DFT results

We ran r2SCAN+rVV10 on Ca(ClO4)2 in I-4m2 and found that its ρ_calc is 2.72 g/cm^3 and its cohesive energy is 3.24 eV/atom. Measurements on Ca(ClO4)2 (Pbca) find a density of 2.65 g/cm³ (298 K).
When CaPd3P in P4/nmm, tetragonal is calculated with r2SCAN meta-GGA, the cell volume per atom is 18 Å3/atom.
We ran vdW-DF-cx on Bi3TeI in R3m, rhombohedral and found that its enthalpy of formation is -0.2 eV/atom.
When Cu3MgS8 in C2/m, monoclinic is calculated with r2SCAN meta-GGA, the magnetization M is 0.0 Bohr magnetons per atom.
We ran GGA-PBEsol on rock-salt PbTe in Fm-3m and found that its conduction-band effective mass is 0.12 m_e. When PbTe (Fm-3m) is measured, the electron mass is 0.21 m_e (halite, density-of-states).
We ran r2SCAN meta-GGA on GaSiS in R-3m and found that its enthalpy of formation is -0.5 eV/atom.
We ran PBE+D3(BJ) on a nanosheet of W2S3Te in Pmn2_1, orthorhombic (2 layers) and found that its cleavage energy is 0.7 J/m^2.
We ran optB88-vdW on GaB3N3As in Pmm2 (on the lattice of GaB3N3P) and found that its calculated band gap Eg is 0.7 eV.